First-principles data

[r2SCAN with spin–orbit coupling] Mg2TiIr5B2 (space group P4/mbm) (remark: The undoped crystal's own electrons and holes change the coefficient by 10 μV/K or more up to 10²¹ per cm³ at 300 K, up to 10²¹ at 600 K and up to 10²¹ at 900 K, and the second set's often at heavier doping and lower temperature too. Those values hang on the overlap, and on giving electrons and holes the same relaxation time. r2SCAN can close a real gap): undoped Seebeck coefficient at 300 K = 6 uV/K, undoped Seebeck coefficient at 600 K = 11 uV/K, undoped Seebeck coefficient at 900 K = 16 uV/K
[DFT (r2SCAN)] tetragonal intermetallic TaVMo2 (space group P4/mmm, No. 123): density of states at the Fermi energy = 0.62 per eV per atom
[r2SCAN+rVV10] tetragonal BaSeS2 (space group P-421m, No. 113), at 300 kelvin: lattice thermal conductivity (k_L) = 2.2 W/(m·K), isotopically pure κ_ph = 2.2 W/(m·K), lattice contribution to the thermal conductivity with 100 nm grains = 1.4 W/(m·K), thermal diffusivity α (lattice only) = 1.4 mm²/s, constant-volume heat capacity = 1.52 MJ/(m³ K), heat-capacity-weighted anharmonic linewidth-to-frequency ratio in percent = 2.6
[r2SCAN+rVV10] monoclinic FrHBrCl (space group Pm, No. 6): heat of formation = -1.29 eV atom⁻¹
[DFT (r2SCAN)] orthorhombic BaGeMoO6 (space group Fddd, No. 70), (010) surface plane: surface energy = 0.61 J m-2
[DFT (r2SCAN)] rhombohedral Mn3RhS6 (manganese rhodium sulfide) (space group R-3, No. 148): density of states at the Fermi energy = 0.41 per eV per atom
[DFT (r2SCAN)] rhombohedral Pd15P2 (palladium phosphide) (space group R-3, No. 148), (10-14) surface plane: surface energy = 1.50 J m-2
[DFT (r2SCAN)] CsKPdH4 (space group I-4m2), neutral H interstitial, 56-atom cell: total spin moment m_s of the cell = 1 μ_B, maximum site-projected spin moment = 0.190 μ_B
[hybrid DFT (HSE06)] Ga2SiS (space group I-42d): calculated E_gap = 2.09 eV
[r2SCAN+rVV10] ZrTe2/1L-α-In2Se3 (octahedral In down) contact: work of separation without relaxation = 0.292 J m-2, equilibrium interlayer distance d_eq = 3.24 angstrom, contact work function = 5.03 eV, change in E_vac after adding the 2D layer = -1.08 eV
[r2SCAN+rVV10] tetragonal Ga2AsP (100) [zincblende (110)]/cubic Si (110) junction: work per unit area to separate the interface into two free surfaces = 2.80 J m-2, shortest nearest-neighbour distance across the interface = 2.28 angstrom, interface dipole = -0.192 eV
[DFT (r2SCAN)] cubic LiNbFeSi (lithium niobium iron silicide) (space group F-43m, No. 216): average partial charge on lithium by Bader partitioning = 0.81 e, average partial charge on niobium by Bader partitioning = 0.88 e, average partial charge on iron by Bader partitioning = -0.88 e, average partial charge on silicon by Bader partitioning = -0.81 e
[hybrid DFT (HSE06)] monoclinic CsZr2Ti3NbO13 (space group P21/m, No. 11): heat of formation = -3.10 eV atom⁻¹
[MACE-MPA-0 (machine-learned potential)] orthorhombic intermetallic ScNi4Al (space group Cmmm, No. 65) (remark: without LO-TO splitting): highest Γ-point phonon frequency = 416 cm-1
[PBEsol, with HSE06's band energies] tetragonal SiP (space group P42/m, No. 84), carriers: holes: hole mobility along the highest-mobility axis (full matrix elements) = 550 cm²/(V s), basal-plane hole mobility (tetragonal, trigonal or hexagonal crystal) = 550 cm²/(V s), c-axis hole mobility (tetragonal, trigonal or hexagonal crystal) = 290 cm²/(V s), hole mobility weighted by the density-of-states effective mass to the power 3/2 = 140 cm²/(V s), hole momentum relaxation time = 100 fs, magnitude of the Seebeck coefficient at a hole concentration of 10¹⁸ cm⁻³ in that model = 350 uV/K
[DFT (r2SCAN)] orthorhombic Zr3PtN (zirconium platinum nitride) (space group Cmcm, No. 63): reflectance at 450 nm = 47 %, reflectance at 550 nm = 54 %, reflectance at 633 nm = 54 %, reflectance at 650 nm = 54 %
[DFT (r2SCAN)] TmRuSi (space group Pnma): imaginary part of the interband dielectric function at 0.5 eV = 44, imaginary part of the interband dielectric function at 0.75 eV = 30, imaginary part of the interband dielectric function at 1 eV = 23, imaginary part of the interband dielectric function at 1.25 eV = 22, imaginary part of the interband dielectric function at 1.5 eV = 19, imaginary part of the interband dielectric function at 2 eV = 18
[r2SCAN+rVV10 with HSE06 band edges] cubic CdS (110)/cuprite Cu2O (110) junction: valence band offset of CdS with respect to Cu2O = -0.819 eV, conduction band offset of CdS with respect to Cu2O = -0.661 eV
[hybrid DFT (HSE06)] Cs4B6Bi5Sb6 (space group F23): heat of formation = -0.18 eV atom⁻¹
[PET-OMat-S (machine-learned potential)] orthorhombic intermetallic La2NiGa3 (space group Pmm2, No. 25): lowest q = 0 optical phonon frequency ν_opt (minus sign if imaginary) = 62.84 cm-1
[r2SCAN+U] trigonal BaCr(PO4)2 (space group P-3, No. 147): average electron effective mass = 2.30 m_0
[hybrid DFT (HSE06)] tetragonal Pd5InSb (palladium indium antimonide) (space group P4/mmm, No. 123): density of states N(E) averaged over approximately E_F ± 0.2 eV = 0.139 states/eV per atom
[DFT (r2SCAN)] Hf4Ni3Rh (space group Pmm2): electric field gradient (EFG) V_zz at rhodium nuclei = 7.99 ×10²¹ V/m², asymmetry parameter of the electric field gradient at Rh = 0.52
[DFT (r2SCAN)] hexagonal intermetallic SrGaAl (space group P-6m2, No. 187): Sr 4d PDOS at E_F (states/eV/Sr atom) = 0.41, Ga 4s PDOS at E_F (states/eV/Ga atom) = 0.006, Ga 4p PDOS at E_F (states/eV/Ga atom) = 0.44, Al 3p PDOS at E_F (states/eV/Al atom) = 0.38
[DFT (r2SCAN)] ilmenite-type LiAsO3, at 300 kelvin: κ-weighted median phonon group velocity for transport along the most conductive direction = 3.9 km/s, median lifetime of heat-carrying phonons along the direction of highest thermal conductivity = 11 ps
[r2SCAN with spin–orbit coupling] tetragonal intermetallic Nb4FeGa (space group P4/mcc, No. 124): μ_orb of Nb (spins ∥ c) = -0.003 μ_B, μ_orb of Fe (spins ∥ c) = 0.056 μ_B, orbital magnetic moment of niobium with spins along the a axis = 0.002 μ_B
[DFT (r2SCAN)] orthorhombic BaNi2Si (barium nickel silicide) (space group Pmmn, No. 59), (001) surface plane, outermost layer Ba, subsurface Ni2Si: shift of the outer Ba atoms toward the vacuum, relative to the slab midplane = -0.11 angstrom
[hybrid DFT (HSE06)] YRhGa (space group Pnma), (010) surface, 8.5 Å film: calculated E_gap = 0.00 eV
[DFT (r2SCAN)] monoclinic intermetallic Ca2LaAu3 (space group P21/m, No. 11): ρ = 8.61 g/cc, E_hull (compound itself excluded from the hull) = 16 meV atom⁻¹, cohesion energy = 3.92 eV atom⁻¹, N(E_F) = 0.59 per eV per atom
[optB88-vdW] trigonal Nb2Se3 (niobium selenide) (space group P3m1, No. 156): density of states N(E) averaged over approximately E_F ± 0.2 eV = 0.498 states/eV per atom
[DFT (r2SCAN)] orthorhombic BaAc2O4 (barium actinium oxide) (space group Pnma, No. 62), (001) surface plane: r2SCAN E_ads(CH4, molecular) = -0.15 eV
[DFT (r2SCAN)] rhombohedral RaAm(CO3)2F (space group R-3m, No. 166): number of 6d electrons per americium atom in filled states = 1.1, occupied Am 6d band center relative to the valence band maximum = -5.46 eV, number of 5f electrons per americium atom in filled states = 6.2, occupied Am 5f band center relative to the valence band maximum = -0.60 eV, number of 2p electrons per carbon atom in filled states = 1.4, occupied C 2p band center relative to the valence band maximum = -7.33 eV